{"formula": "Li₂C₆H₄O₈S₂·2H₂O", "sg": "P1̄", "xc": "r²SCAN+rVV10", "constant-volume specific heat (Cv, 298 K) [J g⁻¹ K⁻¹]": 1.07}